{"compound": "B20 RuGe", "space_group": "P213", "method": "GGA-PBE", "unit cell volume (8 atoms) [Å³]": 117.1}
{"compound": "Pt2Bi3Sb", "space_group": "P21", "method": "r²SCAN+rVV10", "unit cell volume (Z = 2) [Å³]": 296.9}
{"compound": "B4As3P", "space_group": "P-43m, no. 215", "method": "r²SCAN", "unit cell volume [Å³]": 105.3, "number of atoms in the cell": 8}
{"compound": "Ru8Nb2TaTi", "space_group": "R3m, no. 160", "method": "PET-OMat-S (machine-learned potential)", "unit cell volume (hexagonal axes) [Å³]": 560.9, "number of formula units Z": 3}
{"compound": "Zn2Pb3S5", "space_group": "I4/mmm, no. 139", "method": "LDA", "unit cell volume (20 atoms) [Å³]": 428.1}
{"compound": "InSb3Se6", "space_group": "P21/m, no. 11", "method": "r²SCAN+rVV10", "unit cell volume (Z = 2) [Å³]": 552.6}
{"compound": "AlAgCd2", "space_group": "F-43m, no. 216", "method": "PET-MAD-S 1.6 (machine-learned potential)", "unit cell volume (Z = 4) [Å³]": 307.5}
{"compound": "CTe2", "space_group": "Pa-3", "method": "r²SCAN+D3(BJ)", "unit cell volume [Å³]": 432.8, "number of formula units Z": 4}
{"compound": "ordered Hf0.5Ti0.5C", "space_group": "R-3m, no. 166", "method": "GGA-PBE", "unit cell volume (hexagonal axes, 12 atoms) [Å³]": 136.9}
{"compound": "Al2BaGe2", "space_group": "I4/mmm, no. 139", "method": "r²SCAN", "unit cell volume [Å³]": 237.9, "number of formula units Z": 2}
{"compound": "Ca4PrO(BO3)3", "space_group": "Cm", "method": "GGA-PBEsol", "unit cell volume [Å³]": 455.8, "number of atoms in the cell": 36, "volume per atom [Å³]": 12.66}
{"compound": "BaTiAs2O8", "space_group": "P-3m1", "method": "PET-OMAD-S (machine-learned potential)", "unit cell volume [Å³]": 185.3, "number of formula units Z": 1}
{"compound": "Sn2O2I", "space_group": "I4/mmm, no. 139", "method": "r²SCAN+rVV10", "unit cell volume [Å³]": 195.3, "number of atoms in the cell": 10}
{"compound": "AgNiF6", "space_group": "P-1", "method": "GGA-PBE", "unit cell volume [Å³]": 106.3, "number of formula units Z": 1}
{"compound": "SnPtTb2", "space_group": "P21/m, no. 11", "method": "r²SCAN", "unit cell volume (8 atoms) [Å³]": 201.8}
{"compound": "RbAu (rubidium auride)", "space_group": "Pm-3m, no. 221", "method": "LDA", "unit cell volume (Z = 1) [Å³]": 59.74}
{"compound": "Zr2Ti3Rh", "space_group": "R-3m", "method": "r²SCAN", "unit cell volume (hexagonal axes) [Å³]": 329.6, "number of formula units Z": 3, "volume per atom [Å³]": 18.31}
{"compound": "Mg2Y2CuAu3", "space_group": "I4mm", "method": "PET-MAD-S 1.6 (machine-learned potential)", "unit cell volume [Å³]": 320.7, "number of atoms in the cell": 16}
{"compound": "VFe3O6", "space_group": "Ibca, no. 73", "method": "r²SCAN+U", "unit cell volume [Å³]": 834.4, "number of atoms in the cell": 80}
{"compound": "Ge4S5Se2Te", "space_group": "Cm", "method": "GGA-PBEsol", "unit cell volume [Å³]": 502.5, "number of formula units Z": 2}
{"compound": "cubic iron monogermanide", "method": "MACE-MPA-0 (machine-learned potential)", "unit cell volume (Z = 4) [Å³]": 102.0, "volume per atom [Å³]": 12.76}
{"compound": "AlCoZnO4", "space_group": "Imma, no. 74", "method": "r²SCAN", "unit cell volume (Z = 4) [Å³]": 262.6}
{"compound": "CsSbS2", "space_group": "C2/c, no. 15", "method": "r²SCAN+rVV10", "unit cell volume [Å³]": 568.2, "number of atoms in the cell": 16}
{"compound": "SnLaAl", "space_group": "I4/mmm, no. 139", "method": "GGA-PBEsol", "unit cell volume [Å³]": 310.7, "number of atoms in the cell": 12, "volume per atom [Å³]": 25.89}